Formula & Space group & Functional & Result \\
\hline
zinc scandium selenide ZnScSe$_2$ & R-3m, no. 166 & PET-OMat-S (machine-learned potential) & unit cell volume (hexagonal axes, 12 atoms) 251.7 Å³; volume per atom 20.97 Å³ \\
rubidium potassium arsenide Rb$_2$KAs & Fm-3m, no. 225 & r2SCAN+rVV10 & unit cell volume (16 atoms) 572.3 Å³ \\
Pt2AgCu4 & R3m & PBEsol & unit cell volume (hexagonal axes, Z = 3) 280.1 Å³; volume per atom 13.34 Å³ \\
HInO2 & Pmn21 & PBE & unit cell volume (8 atoms) 83.24 Å³ \\
trirutile NiSb$_2$O$_6$ & - & r²SCAN & unit cell volume 200.5 Å³; number of formula units Z 2 \\
lutetium yttrium sulfide LuYS$_3$ & Cmcm, no. 63 & r²SCAN & unit cell volume 439.8 Å³; number of formula units Z 4 \\
Mg2ZrTi & P4mm & PBEsol & unit cell volume 83.03 Å³; number of atoms in the cell 4 \\
SnSiAs2 & I-42d & LDA & unit cell volume 361.9 Å³; number of formula units Z 4; volume per atom 22.62 Å³ \\
yttrium chromium molybdenum oxide YCr$_2$Mo$_5$O$_{12}$ & R3, no. 146 & r2SCAN+U & unit cell volume (hexagonal axes, Z = 3) 705.0 Å³ \\
FeSb & Cmcm & PET-OMat-S (machine-learned potential) & unit cell volume (Z = 4) 139.8 Å³ \\
Yb-Ir compound YbIr & Pm-3m, no. 221 & r²SCAN & unit cell volume 37.82 Å³; number of formula units Z 1 \\
gallium selenide GaSe & P6$_3$/mmc, no. 194 & PET-OMat-S (machine-learned potential) & unit cell volume 104.2 Å³; number of formula units Z 2; volume per atom 26.04 Å³ \\